Calculated properties

KNaLi2Be4P4 (space group C2/m, No. 12) was studied in DFT-PBEsol, where its cell volume equals 383.6 Å³, its number of formula units Z equals 2 and its volume per atom equals 15.98 Å³.
Hf2Sn2Te3SSe4 (space group P1, No. 1) was studied in PET-OMat-S (machine-learned potential), where its cell volume equals 442.0 Å³ and its number of formula units Z equals 1.
Within r2SCAN+rVV10, Ba2HOBr (space group Cmme, No. 67) is found to have a cell volume (20 atoms) of 514.2 Å³ and a volume per atom of 25.71 Å³.
Sn4S7Te (space group R3m) was studied in DFT-PBEsol, where its cell volume (hexagonal axes) equals 876.0 Å³, its number of formula units Z equals 3 and its volume per atom equals 24.33 Å³.
Within PBE+D3, the indium telluride InTe (space group P63/mmc, No. 194) is found to have a cell volume of 122.7 Å³ and a number of atoms in the cell of 4.
Within optB88-vdW, the copper oxide CuO (space group P42/mmc, No. 131) is found to have a cell volume (Z = 2) of 44.71 Å³.
Within DFT-PBEsol, tetragonal CrB (space group I41/amd) is found to have a cell volume (16 atoms) of 130.0 Å³ and a volume per atom of 8.126 Å³.
Within r2SCAN+rVV10, Li2HgSI2 (space group Cmc21) is found to have a cell volume of 703.7 Å³, a number of atoms in the cell of 24 and a volume per atom of 29.32 Å³.
HgSO4 (space group Pmn21, No. 31) was studied in DFT-PBEsol, where its cell volume equals 154.1 Å³ and its number of atoms in the cell equals 12.
Within DFT-r2SCAN, intermetallic ScMn4Ga4Al4 (space group I4/mmm, No. 139) is found to have a cell volume of 392.3 Å³ and a number of formula units Z of 2.
intermetallic AuAg8 (space group I4/mmm, No. 139) was studied in DFT-r2SCAN, where its cell volume equals 312.0 Å³, its number of atoms in the cell equals 18 and its volume per atom equals 17.34 Å³.
Mn2SiSe4 (space group Pnma, No. 62) was studied in r2SCAN+rVV10, where its cell volume (Z = 4) equals 631.1 Å³.
intermetallic EuRuGa (space group P4/nmm, No. 129) was studied in DFT-r2SCAN, where its cell volume (Z = 2) equals 132.4 Å³.
intermetallic Sr2RhZn (space group Amm2, No. 38) was studied in DFT-r2SCAN, where its cell volume (8 atoms) equals 226.6 Å³.
the hafnium scandium nitride Hf3ScN4 (space group Pm-3m, No. 221) was studied in PET-MAD-S 1.6 (machine-learned potential), where its cell volume (Z = 1) equals 92.36 Å³ and its volume per atom equals 11.54 Å³.
Within DFT-HSE06, the bismuth zirconium oxide Bi2ZrO5 (space group Pnma, No. 62) is found to have a cell volume of 426.9 Å³, a number of formula units Z of 4 and a volume per atom of 13.34 Å³.